With r²SCAN, we obtain for orthorhombic Ca2Pd3In5 (space group No. 36) a plasma frequency of 3.71 eV, a rms Fermi velocity of 5.08 ×10⁵ m/s, a resistivity times mean free path of 19.3 ×10⁻¹⁶ Ω m², a lowest plasma frequency of 2.61 eV, a highest plasma frequency of 4.75 eV and a resistivity times mean free path along best axis of 12.2 ×10⁻¹⁶ Ω m².